DFT results

With PBE+D3(BJ), we obtain for GaNaSe2 (space group P-6m2, no. 187) (remark: doubtful) a volume of the conventional unit cell (8 atoms) of 214.6 Å³ and a volume per atom of 26.82 Å³.
Calculations on Sn2TeO5 (space group C2/c) with PBEsol yield a unit cell volume of 455.1 Å³, a number of atoms in the cell of 32 and a volume per atom of 14.22 Å³.